Calculated properties

## Lu2Au3 (I4/mmm)
r2SCAN meta-GGA results
unit cell volume: 205.4 Å³
number of atoms in the cell: 10

## SnGeSi (P3m1)
r2SCAN meta-GGA results
unit cell volume (Z = 4): 308.7 Å³

## lanthanum zirconium bismuth antimonide La2Zr2BiSb (Fmm2)
DFT (PBEsol) results
unit cell volume (Z = 4): 663.6 Å³

## LiGeBO3 (P-3)
HSE06 hybrid DFT results
unit cell volume: 154.8 Å³
number of atoms in the cell: 12

## FePtNi2 intermetallic (Pmm2)
EAM (force field) results
unit cell volume: 141.0 Å³
number of formula units Z: 3

## silver scandium vanadium telluride AgScV2Te4 (Pmna)
r2SCAN meta-GGA results
unit cell volume (Z = 2): 396.8 Å³
volume per atom: 24.80 Å³

## TiNbC2 (R-3m)
DFT (PBEsol) results
unit cell volume (hexagonal axes, 12 atoms): 125.5 Å³

## AsS (C2/c)
rev-vdW-DF2 results
unit cell volume (Z = 16): 795.0 Å³

## SnGeSTe (R3m)
DFT (PBEsol) results
unit cell volume (hexagonal axes): 299.8 Å³
number of atoms in the cell: 12

## tantalum molybdenum silicide Ta3MoSi2 (Fmm2)
HSE06 hybrid DFT results
unit cell volume (Z = 4): 373.8 Å³
volume per atom: 15.58 Å³

## barium bismuth antimonide Ba2BiSb2 (Immm)
DFT (PBE) results
unit cell volume (Z = 2): 375.1 Å³

## ordered Zr0.75Ti0.25Fe2 (R3m)
r2SCAN meta-GGA results
unit cell volume (hexagonal axes): 522.7 Å³
number of atoms in the cell: 36

## ScZr4Ga intermetallic (Cmmm)
HSE12s results
unit cell volume: 265.4 Å³
number of formula units Z: 2
volume per atom: 22.11 Å³

## NbRh5 intermetallic (Cmmm)
r2SCAN meta-GGA results
unit cell volume (Z = 2): 171.5 Å³

## palladium selenide PdSe (P6_3mc)
DFT-LDA results
unit cell volume: 82.59 Å³
number of atoms in the cell: 4

## FePt4Ni4 intermetallic (I4/mmm)
MACE-MPA-0 (machine-learned potential) results
unit cell volume: 239.5 Å³
number of atoms in the cell: 18
volume per atom: 13.31 Å³